Simulation summary

Si₃As₂S₃ [Imm2, no. 44] / r2SCAN+rVV10 / cell volume (Z = 2) 344.0 Å³
Cs₂Ba₃I₈ [C2, no. 5] / r2SCAN+rVV10 / volume of the unit cell 1295 Å³ / number of formula units Z 2
Al2TeSe [P3m1] / BEEF-vdW / conventional cell volume 243.5 Å³ / number of atoms in the cell 8 / volume per atom 30.43 Å³
B33 ZrNi / r2SCAN+rVV10 / cell volume (Z = 4) 131.1 Å³